When orthorhombic Y12MgCo35B24 (yttrium magnesium cobalt boride) (Cmmm) is calculated with r2SCAN, the volume of the unit cell (Z = 2) is 1565 Å³.

When orthorhombic intermetallic MnCo3 (Cmmm) is calculated with PBE, the volume of the conventional unit cell is 90.74 Å³ and the number of formula units Z is 2.